DFT results

Calculations on tetragonal LaAl (I4/mmm, tetragonal) with PET-OMAD-S (machine-learned potential) yield a cell volume (16 atoms) of 404.7 Å³.
Calculations on orthorhombic TaNb2VN4 (Pmm2, orthorhombic) with r2SCAN+SOC yield a unit-cell volume (8 atoms) of 82.34 Å³.